Calculated properties

MACE-MPA-0 (machine-learned potential) gives tetragonal Al₃CuAs₂Se₂ (P-4m2) a formation energy of -0.5 eV/atom.

r2SCAN meta-GGA gives orthorhombic SnMn₂Ti₂ (Cmmm) a formation energy of -0.1 eV/atom.

DFT (PBEsol) predicts that orthorhombic Pd₄H₃ (Cmmm) has a formation energy of -0.2 eV/atom.

r2SCAN meta-GGA gives tetragonal Pt₁₂Si₅ (P4/n) a formation energy of -0.6 eV/atom.

SevenNet-l3i5 (machine-learned potential) gives GaAl4N5 (I-4) a formation energy of -1.3 eV/atom.

r2SCAN+U predicts that triclinic Ni₃Mn₂TiP₆O₂₄ (P1) has a formation energy of -2.2 eV/atom.

DFT (PBEsol) gives Ba2Ag (Amm2) a formation energy of -0.1 eV/atom.

r2SCAN meta-GGA gives Pt2CuAg (R-3m) a formation energy of -0.1 eV/atom.

DFT (PBEsol) predicts that tetragonal SnLa₃C₂ (I4/mmm) has a formation energy of -0.1 eV/atom.

DFT (PBEsol) gives hexagonal RuTiSc (P-62m) a formation energy of -0.4 eV/atom.

r2SCAN+U gives monoclinic PtFeKO₄ (P2/c) a formation energy of -1.4 eV/atom.

r2SCAN+rVV10 predicts that orthorhombic Ti₂NdLiO₆ (Pmc2₁) has a formation energy of -3.4 eV/atom.